First-principles data

| Crystal | Space group | System | Functional | Result |
|---|---|---|---|---|
| PtIr$_2$OsP$_4$Te$_4$ | P1 | temperature: 300 | Boltzmann equation in r2SCAN | r2SCAN direction-averaged lattice thermal conductivity κ$_L$ at 300 K 23.3 W m-1 K-1; smallest principal value of the lattice thermal conductivity tensor at 300 K from the Boltzmann transport equation with r²SCAN 21.00 W m-1 K-1; ratio of κ$_L$ in the most conductive direction to that in the least conductive at 300 K (Boltzmann transport, r²SCAN) 1.18; average phonon linewidth-to-frequency ratio at 300 K from the Boltzmann transport equation with r2SCAN 0.22 %; off-diagonal fraction κ$_{OD}$/κ$_L$ at 300 K (BTE, r2SCAN) 0.16 % |
| ZnSiAsP | Cc | temperature: 300 | Boltzmann equation in r2SCAN | r2SCAN direction-averaged lattice thermal conductivity κ$_L$ at 300 K 22.42 W m-1 K-1; smallest principal value of the lattice thermal conductivity tensor at 300 K from the Boltzmann transport equation with r²SCAN 20.96 W m-1 K-1; ratio of κ$_L$ in the most conductive direction to that in the least conductive at 300 K (Boltzmann transport, r²SCAN) 1.16; average frequency-normalised phonon broadening at 300 K at the r2SCAN level 0.7 %; off-diagonal fraction κ$_{OD}$/κ$_L$ at 300 K (BTE, r2SCAN) 0.29 % |